Computed values

r2SCAN+U+rVV10 run on Rb2MnSnI6 (R-3) finished: electron effective mass m* = 0.47 m_e
r2SCAN run on Ti4GaSn (C2/m) finished: DOS at the Fermi level = 0.57 per eV per atom
r2SCAN+rVV10 run on BaSrNi (P21/m) finished: magnetic moment per atom = 0.00 μ_B/atom
r2SCAN+rVV10 run on CaBi (P4/mmm) finished: DOS at the Fermi level = 0.32 per eV per atom
r2SCAN run on Ba3Pd4Sn2 (C2/m) finished: shear modulus of elasticity = 18.1 GPa, modulus of elasticity = 48.8 GPa, transverse contraction ratio = 0.35, density = 7.26 g/cc, bulk modulus (K) = 53.2 GPa, Ranganathan–Ostoja-Starzewski anisotropy index = 0.78
r2SCAN+SOC run on KCu3Se2 (C2/m), mobile electrons (remark: The undoped crystal's own electrons and holes change the coefficient by 10 μV/K or more up to 10¹⁸ per cm³ at 600 K and up to 10¹⁹ at 900 K, and the second set's often at heavier doping and lower temperature too. Those values hang on the gap, and on giving electrons and holes the same relaxation time. r2SCAN usually makes a gap too narrow. HSE06 gives these bands a gap of 1.02 eV) finished: Seebeck coefficient S at T = 600 K and doping concentration 1e+18 cm⁻³ = -237 μV K⁻¹, Seebeck coefficient S at T = 600 K and doping concentration 1e+19 cm⁻³ = -203 μV K⁻¹, Seebeck coefficient S at T = 600 K and doping concentration 1e+20 cm⁻³ = -80 μV K⁻¹
PBEsol run on silica (SiO2) (I41/amd) finished: relative energy E_rel (reference: P41212 structure) = 126.5 meV/atom
r2SCAN+rVV10 run on Si–Mg–La–O glass (24.4 at.% Si, 9.6 at.% Mg, 3 at.% La and 63 at.% O) (remark: a learned potential made the glass) finished: amorphous limit of thermal conductivity (Cahill–Pohl) at room temperature = 1.1 W/m·K, Cahill-Pohl minimum thermal conductivity at high temperature = 1.2 W/m·K, longitudinal wave velocity = 5.68 km/s, shear wave speed = 3.30 km/s
r2SCAN+SOC run on ordered GaAs0.25P0.75 (P-43m), p-type transport finished: (PF/τ)_max (300 K) = 12 ×10¹⁰ W/(m K² s), (PF/τ)_max (600 K) = 39 ×10¹⁰ W/(m K² s), (PF/τ)_max (900 K) = 74 ×10¹⁰ W/(m K² s)
r2SCAN with HSE06 band edges run on ZrSi2/Si(110) contact, with interfacial Zn (remark: this method failed its lab check) finished: electron barrier height = 0.56 eV, hole barrier height = 0.56 eV
HSE06 run on rhombohedral BiAlO3, O self-interstitial (O(i)) finished: E(0/+) - E_VBM = 0.49 eV, E_CBM - E(0/+) = 3.65 eV, E(2−/0) - E_VBM = 2.72 eV, E_CBM - E(2−/0) = 1.42 eV
vdW-DF-cx run on Sc2Cu2C (R-3m), at the lattice parameters of Sc2Ag2C finished: density of states N(E) averaged over approximately EF ± 0.2 eV = 0.489 states/eV per atom
r2SCAN+U shifted to the HSE06 gap run on KTl2Co2F7 (C2) finished: refractive index (589 nm, 48° from c) = 1.77, RI at 589 nm (along b) = 1.79, refractive index at 589 nm for light polarized at 41° to a = 1.80
HSE06 run on ZrTeSe2 (P21/c) finished: valence band complexity factor Nv*K* from HSE06 = 1.7, mh* in the lightest direction (HSE06) = 0.43 m_e, maximum effective mass of holes over all directions with the HSE06 hybrid functional = 2.29 m_e, smallest HSE06 direct gap between the top two valence bands near the band edge = 0.08 eV, assured HSE06 complexity factor for holes = 1.7, assured DOS mass md* for holes from HSE06 = 1.21 m_e
r2SCAN with HSE06 band edges run on beta-silicon nitride, Ce dopant on a Si site (Ce(Si)), growth conditions most conducive to defect formation (remark: further charges may be stable) finished: defect formation enthalpy with the Fermi energy at midgap = 4.40 eV
HSE06+SOC run on Zn0.25Cd0.5Mg0.25S/GaAs interface, (110) orientation, at the in-plane lattice constant of GaAs finished: valence band step from GaAs to Zn0.25Cd0.5Mg0.25S = -1.687 eV, calculated energy gap of Zn0.25Cd0.5Mg0.25S = 2.842 eV, calculated energy gap of GaAs = 1.304 eV
PET-OMat-S (machine-learned potential) run on ordered Hf0.25Zr0.5Ti0.25O2 (P-42m), (100) biaxial strain, ε = +0.5% finished: average volume per atom = 11.1 A^3/atom
r2SCAN run on ScZr3CN3 (Pm-3m) finished: density = 6.37 g/cc, decomposition energy (negative if stable) = 4 meV/atom, cohesive energy Ec = 7.20 eV atom⁻¹, density of states at the Fermi energy = 0.23 per eV per atom
r2SCAN run on Mn2Fe2AlB4 (Immm), (121) surface finished: surface energy σ = 2.14 J/m2
r2SCAN run on Ba8PtGa2 (C2/m) finished: DOS at the Fermi level = 0.58 per eV per atom
PBEsol run on In2Al5As4Bi3 (R3m) finished: min. optical phonon freq. at Γ (imag. as negative) = 17.24 1/cm
r2SCAN+rVV10 run on LuMg(110) (Pm-3m) on top of GeS(001) (Pnma) finished: shortest distance across the interface = 2.41 Å, potential step due to the interface dipole = -0.56 eV
r2SCAN run on SrWNiP2 (I-4m2) finished: EFG tensor eigenvalue Vzz for Ni = 1.64 ×10²¹ V/m², ηQ(Ni) = 0.00, magnitude of the Ni quadrupole coupling constant = 6.43 MHz, highest Ni NQR frequency = 3.22 MHz, EFG tensor eigenvalue Vzz for P = 4.44 ×10²¹ V/m², ηQ(P) = 0.32
r2SCAN+rVV10 run on cubic CaAuBi, neutral Au vacancy (V(Au)), Au-rich limit finished: formation energy = 0.38 eV